First-principles data

Calculations on a-Sb$_{39}$Te$_{61}$ with r2SCAN+rVV10 (remark: a learned potential made the glass) yield a harmonic heat capacity (100 K) of 0.169 J/(g K), a harmonic heat capacity (150 K) of 0.184 J/(g K), a harmonic heat capacity (200 K) of 0.190 J/(g K), a harmonic heat capacity (250 K) of 0.193 J/(g K), a harmonic heat capacity (300 K) of 0.195 J/(g K) and a harmonic heat capacity (400 K) of 0.197 J/(g K).
Calculations on W$_{74}$B$_{26}$ amorphous alloy with DFT (r2SCAN) (remark: a learned potential made the glass) yield a harmonic heat capacity (100 K) of 0.0975 J/(g K), a harmonic heat capacity (150 K) of 0.122 J/(g K), a harmonic heat capacity (200 K) of 0.137 J/(g K), a harmonic heat capacity (250 K) of 0.147 J/(g K), a harmonic heat capacity (300 K) of 0.155 J/(g K) and a harmonic heat capacity (400 K) of 0.164 J/(g K).